Simulation summary

compound & symmetry & system & method & remark & result \\
\hline
Ti3NbAl2C2 & P3m1 & - & DFT (r2SCAN) & - & G-modulus 125 GPa; Young's modulus of elasticity 297 GPa; Poisson's coefficient ν 0.19; theoretical density 4.66 g/cm^3; bulk modulus 157 GPa; universal elastic anisotropy index 0.02 \\
tetragonal Ta$_3$Nb$_5$ & P4/mmm, no. 123 & (110)-oriented surface, film 6.9 angstroms in thickness & hybrid DFT (HSE06) & doubtful & N(E) within ~0.2 eV of E$_F$ 0.851 states/eV per atom \\
rhombohedral GaCr$_3$VSe$_8$ & R3m, no. 160 & - & DFT (r2SCAN) & - & slope of ln(magnetic moment) vs. ln(volume) 0.42; bulk modulus 57.9 GPa \\
hexagonal Tl$_2$TiSi$_3$O$_9$ & P6$_3$/m, no. 176 & - & DFT (r2SCAN) & - & K$_0$ 83 GPa \\
MgZn4Se5 & P3m1 & - & DFT (r2SCAN) & - & G-modulus 26 GPa; Young's modulus of elasticity 68 GPa \\
monoclinic Rb$_2$CuAmCl$_6$ & C2/m, no. 12 & - & r2SCAN+rVV10 & - & 4p orbital population per Rb atom (occupied states) 6.0; barycentre of the filled part of the Rb 4p band referenced to the Fermi energy -11.09 eV; 3d orbital population per Cu atom (occupied states) 9.7; barycentre of the filled part of the Cu 3d band referenced to the Fermi energy -1.36 eV; 6d orbital population per Am atom (occupied states) 1.8; 5f orbital population per Am atom (occupied states) 6.5 \\
trigonal Li$_2$RuBr$_6$ & P$\bar{3}$1m, no. 162 & 2D slab, 1-layer slab & DFT (LDA) & doubtful: it includes the strain energy of another functional's geometry & formation enthalpy -1.13 eV per atom \\
cubic TiFe$_7$ & Im$\bar{3}$m, no. 229 & (100)-oriented surface & DFT (r2SCAN) & - & E$_{surf}$ 2.38 J/m^2 \\